DFT results

formula & space group & functional & calculated energy band gap [eV] \\
\hline
NaBaSbS3 & P21/c & HSE & 2.77 \\